DFT results

Within RPBE, Ni<sub>3</sub>InSnS<sub>2</sub> (001) (space group P2/m, no. 10) is found to have a *CO adsorption energy ΔE from RPBE of -0.47 eV.